DFT results

Calculations on CdHgSSe in Pmn21 with r²SCAN yield a formation energy per atom of -0.50 eV atom⁻¹.